Calculations on Ag2InGaS4 (I-42m) with hybrid DFT (HSE06) yield a computed Eg of 1.53 eV.